DFT results

Crystal & Symmetry & Theory & Remark & Result \\
\hline
TaNb4C4 & No. 87 & r²SCAN+rVV10 & - & conventional cell volume 219.8 Å³; number of atoms in the cell 18; volume per atom 12.21 Å³ \\
Mo2SbS2 & No. 11 & GGA-PBE & - & unit cell volume 192.7 Å³; number of formula units Z 2; volume per atom 19.27 Å³ \\
I-AuBr & - & PET-MAD-S 1.6+D3(BJ) (machine-learned potential) & - & cell volume V 445.0 Å³; number of formula units Z 8; volume per atom 27.81 Å³ \\
Zn3MnVN4 & No. 3 & r²SCAN & - & unit cell volume 824.4 Å³; number of formula units Z 8 \\
InAl3As4 & I-42m & r²SCAN & - & unit cell volume 385.6 Å³; number of atoms in the cell 16 \\
CdZn3S4 & No. 8 & PET-MAD-S 1.6 (machine-learned potential) & - & volume of the unit cell 335.5 Å³; number of formula units Z 2; volume per atom 20.97 Å³ \\
wolframite NiWO4 & - & GGA-PBEsol & - & unit cell volume (Z = 2) 125.1 Å³ \\
Mo2RuNi & No. 123 & r²SCAN & - & volume of the conventional unit cell (Z = 1) 54.83 Å³ \\
V3TaRu2 & No. 123 & r²SCAN+SOC & - & unit-cell volume 84.39 Å³; number of atoms in the cell 6 \\
Pb2YTaO6 & No. 15 & r²SCAN & - & unit-cell volume (Z = 4) 580.4 Å³ \\
Na2Pd3Se4 & No. 70 & RPBE & - & conventional cell volume (72 atoms) 1797 Å³ \\
Co11Si5 & Pm-3m & r²SCAN & doubtful & conventional cell volume (Z = 1) 169.0 Å³; volume per atom 10.56 Å³ \\
HfZrMoZn & No. 99 & DFT-LDA & - & cell volume V 69.13 Å³; number of formula units Z 1; volume per atom 17.28 Å³ \\
Zr3N2O3 & No. 63 & GGA-PBEsol & - & unit cell volume (Z = 4) 451.8 Å³ \\
AgAu6Zn6 & No. 191 & r²SCAN & - & unit cell volume (13 atoms) 210.7 Å³ \\
Ca2Cu3Ga5 & P-4m2 & r²SCAN & - & cell volume V 181.8 Å³; number of formula units Z 1 \\
TiWCN & No. 160 & r²SCAN & - & cell volume V (hexagonal axes, 12 atoms) 120.6 Å³ \\
Cs2Mn3TiF12 & R-3m & PBE+U & - & conventional cell volume (hexagonal axes, Z = 3) 986.6 Å³; volume per atom 18.27 Å³ \\
Mn2Fe5Ni3 & P2/m & MACE-MPA-0 (machine-learned potential) & - & unit cell volume (Z = 1) 112.5 Å³ \\
Li3Hf7Ir7Cu3Ga3Sb4 & No. 146 & r²SCAN & - & conventional cell volume (hexagonal axes, Z = 3) 1349 Å³ \\
LuScSi2 & No. 38 & PET-OMat-S (machine-learned potential) & - & unit-cell volume 154.0 Å³; number of atoms in the cell 8 \\
Zn2SnSiAs4 & No. 121 & GGA-PBEsol & - & cell volume V 369.0 Å³; number of formula units Z 2 \\
Mo2SiP & P4mm & r²SCAN+D3(BJ)-ATM & - & conventional cell volume 54.67 Å³; number of atoms in the cell 4; volume per atom 13.67 Å³ \\
Y2AuZn & No. 6 & vdW-DF3-opt2 & - & unit cell volume (4 atoms) 91.89 Å³ \\
Sc3AlC3 & No. 62 & r²SCAN & - & unit-cell volume (Z = 4) 357.6 Å³; volume per atom 12.77 Å³ \\
AlIn3Sb3As & No. 160 & MACE-MPA-0 (machine-learned potential) & - & unit-cell volume (hexagonal axes) 786.2 Å³; number of formula units Z 3 \\
Hf2PtS2Te4 & No. 8 & rev-vdW-DF2 & - & unit cell volume (18 atoms) 477.9 Å³; volume per atom 26.55 Å³ \\
Hf4BP3 & Pm-3m & MS1 & - & cell volume (8 atoms) 134.5 Å³ \\
RbN3 & P4/mmm & PET-MAD-S 1.6 (machine-learned potential) & - & unit cell volume 78.55 Å³; number of formula units Z 1; volume per atom 19.64 Å³ \\
CsKWO2F4 & No. 8 & SCAN+rVV10 & - & cell volume V 306.8 Å³; number of atoms in the cell 18; volume per atom 17.04 Å³ \\
PtCoGeSi & No. 31 & optB86b-vdW & - & conventional cell volume 113.8 Å³; number of atoms in the cell 8 \\
BeZn5S4Te2 & P3m1 & PET-MAD-S 1.6 (machine-learned potential) & - & volume of the unit cell (Z = 1) 257.8 Å³ \\